Rh<sub>6</sub>BeAl<sub>5</sub> in P4/mmm by r2SCAN → net magnetisation 0.00 μB per formula unit
In<sub>2</sub>TeO<sub>6</sub> (indium tellurate) in P321 by r2SCAN → net moment 0.00 μB/formula unit
Pt4AgSn5 in Cmcm by r2SCAN → magnetic moment 0.00 μB/formula unit
Mn2Fe2Co in Fmmm by PBEsol (remark: another spin order may be lower) → total spin moment 7.95 μB per formula unit